First-principles data

At the BEEF-vdW level, LuInGa [P-6m2] shows a unit cell volume (Z = 1) of 67.64 Å³ and a volume per atom of 22.55 Å³.